Nb$_5$Sn$_4$ (I4/m); LDA; cell volume (18 atoms): 356.6 Å³